compound & symmetry & method & plasma frequency [eV] & rms Fermi velocity [×10⁵ m/s] & resistivity times mean free path [×10⁻¹⁶ Ω m²] & lowest plasma frequency [eV] & highest plasma frequency [eV] & resistivity times mean free path along best axis [×10⁻¹⁶ Ω m²] \\
\hline
CeYbP$_{2}$O$_{8}$ & C2 & r2SCAN+U & 0.07 & 0.05 & 578 & 0.04 & 0.08 & 435 \\